DFT results

[r²SCAN+rVV10] Cs2MnSnTe4 (Fddd): average on-site force constant of Cs = 20 N/m, average on-site force constant of Mn = 79 N/m, average on-site force constant of Sn = 159 N/m, average on-site force constant of Te = 75 N/m
[r²SCAN+U] CaSc2MoO6 (P1, triclinic): average on-site force constant of Ca = 155 N/m, average on-site force constant of Sc = 248 N/m, average on-site force constant of Mo = 406 N/m, average on-site force constant of O = 186 N/m
[r2SCAN] InPO4 (indium orthophosphate) (I41/amd, tetragonal): average on-site force constant of In = 230 N/m, average on-site force constant of P = 972 N/m, average on-site force constant of O = 339 N/m
[r2SCAN] GdYScSbO7 (Imma): average on-site force constant of Gd = 178 N/m, average on-site force constant of Y = 192 N/m, average on-site force constant of Sc = 250 N/m, average on-site force constant of Sb = 623 N/m, average on-site force constant of O = 207 N/m
[r²SCAN+U] V2O3 (divanadium trioxide) (Iba2, orthorhombic): average on-site force constant of V = 292 N/m, average on-site force constant of O = 212 N/m
[r²SCAN+rVV10] BaAu2SnSe3S (P1): average on-site force constant of Ba = 42 N/m, average on-site force constant of Au = 106 N/m, average on-site force constant of Sn = 196 N/m, average on-site force constant of Se = 119 N/m, average on-site force constant of S = 122 N/m
[r²SCAN+rVV10] Ba4SiP4 (P-43n): average on-site force constant of Ba = 62 N/m, average on-site force constant of Si = 193 N/m, average on-site force constant of P = 94 N/m
[r²SCAN+U] Mn2Sb2O7 (manganese pyroantimonate) (Fd-3m, cubic): average on-site force constant of Mn = 72 N/m, average on-site force constant of Sb = 643 N/m, average on-site force constant of O = 236 N/m
[r²SCAN+rVV10] Sn2Sb2Se5 (P-3m1): average on-site force constant of Sn = 50 N/m, average on-site force constant of Sb = 65 N/m, average on-site force constant of Se = 60 N/m
[r2SCAN] Li2Cu3(SeO3)2(SeO4)2 (C2/c, monoclinic): average on-site force constant of Li = 54 N/m, average on-site force constant of Cu = 213 N/m, average on-site force constant of Se = 704 N/m, average on-site force constant of O = 251 N/m
[r2SCAN] ScSnNbO6 (P42nm, tetragonal): average on-site force constant of Sc = 230 N/m, average on-site force constant of Sn = 400 N/m, average on-site force constant of Nb = 418 N/m, average on-site force constant of O = 212 N/m
[r²SCAN+rVV10] TiF4 (titanium(IV) fluoride) (C2/c, monoclinic): average on-site force constant of Ti = 555 N/m, average on-site force constant of F = 167 N/m
[r2SCAN] PdV2O6 (C2/c): average on-site force constant of Pd = 319 N/m, average on-site force constant of V = 712 N/m, average on-site force constant of O = 253 N/m
[r2SCAN] Tl3ThF7 (Cmcm, orthorhombic): average on-site force constant of Tl = 41 N/m, average on-site force constant of Th = 315 N/m, average on-site force constant of F = 66 N/m
[r²SCAN+U+rVV10] CdI2-type cobaltous bromide: average on-site force constant of Co = 89 N/m, average on-site force constant of Br = 77 N/m
[r²SCAN+rVV10] In3Te4 (R-3m, rhombohedral): average on-site force constant of In = 72 N/m, average on-site force constant of Te = 75 N/m
[r2SCAN] monoclinic potassium chlorate(V): average on-site force constant of K = 36 N/m, average on-site force constant of Cl = 819 N/m, average on-site force constant of O = 273 N/m
[r2SCAN] Sr5NbN5 (Pbcm, orthorhombic): average on-site force constant of Sr = 107 N/m, average on-site force constant of Nb = 551 N/m, average on-site force constant of N = 152 N/m
[r2SCAN] Gd2Sn2O7 (gadolinium stannate) (Fd-3m, cubic): average on-site force constant of Gd = 184 N/m, average on-site force constant of Sn = 441 N/m, average on-site force constant of O = 202 N/m
[r2SCAN] MnP-type iron monoarsenide: average on-site force constant of Fe = 161 N/m, average on-site force constant of As = 171 N/m
[r²SCAN+U] Ni2SiO4 (Fd-3m): average on-site force constant of Ni = 223 N/m, average on-site force constant of Si = 632 N/m, average on-site force constant of O = 283 N/m
[r2SCAN] LiSr3NbO6 (R-3c, rhombohedral): average on-site force constant of Li = 32 N/m, average on-site force constant of Sr = 129 N/m, average on-site force constant of Nb = 469 N/m, average on-site force constant of O = 155 N/m
[r²SCAN+U] Sr3MnTiO7 (I4mm, tetragonal): average on-site force constant of Sr = 122 N/m, average on-site force constant of Mn = 349 N/m, average on-site force constant of Ti = 343 N/m, average on-site force constant of O = 168 N/m
[r2SCAN] KPdZrF7 (Pnna): average on-site force constant of K = 32 N/m, average on-site force constant of Pd = 225 N/m, average on-site force constant of Zr = 448 N/m, average on-site force constant of F = 116 N/m